We ran the relaxation of a second structure type (r2SCAN) on HgF2 (P42/mnm) and found that its shift in the uncorrected DFT energy gap on conversion to the CaF₂-type polymorph is -0.16 eV and its volume change on transformation to the fluorite structure is -14.8 %.